DFT results

When ScAgAu₄ [C2/m] is calculated with r²SCAN, the bulk resistivity times mean free path along the axis where the product is largest is 15.5 ×10⁻¹⁶ Ω m².
When Sr2NiAgP2 [P-6m2] is calculated with r²SCAN, the bulk resistivity times mean free path along the axis where the product is largest is 621 ×10⁻¹⁶ Ω m².
When LiBaIn [I4/mmm] is calculated with r²SCAN, the bulk resistivity times mean free path along the axis where the product is largest is 312 ×10⁻¹⁶ Ω m².
We ran r²SCAN on Nb₃Mo₂Rh [Cmmm] and found that its bulk resistivity times mean free path along the axis where the product is largest is 20.7 ×10⁻¹⁶ Ω m².
When V2Si [Pnma] is calculated with r²SCAN, the bulk resistivity times mean free path along the axis where the product is largest is 63.6 ×10⁻¹⁶ Ω m².
We ran r²SCAN on La₁₁Ni₄Sn₆ [C2/m] and found that its bulk resistivity times mean free path along the axis where the product is largest is 162 ×10⁻¹⁶ Ω m².
We ran r²SCAN on Hf₂RuSi₂ [C2/m] and found that its bulk resistivity times mean free path along the axis where the product is largest is 35.1 ×10⁻¹⁶ Ω m².
We ran r²SCAN on MgRh₁₄Ir [P4/mmm] and found that its bulk resistivity times mean free path along the axis where the product is largest is 7.05 ×10⁻¹⁶ Ω m².
When Y₈PtIn₂ [C2/m] is calculated with r²SCAN, the bulk resistivity times mean free path along the axis where the product is largest is 41.0 ×10⁻¹⁶ Ω m².
When Mn₃Co₂ [R3̄m] is calculated with r²SCAN, the bulk resistivity times mean free path along the axis where the product is largest is 20.2 ×10⁻¹⁶ Ω m².
When Ce₂FeIr₃Si₄ [P4̄m2] is calculated with r²SCAN, the bulk resistivity times mean free path along the axis where the product is largest is 51.3 ×10⁻¹⁶ Ω m².
When CaCo₄B₄ [P4₂/n] is calculated with r²SCAN, the bulk resistivity times mean free path along the axis where the product is largest is 83.0 ×10⁻¹⁶ Ω m² and the spin polarization P of the electric current is -11 %.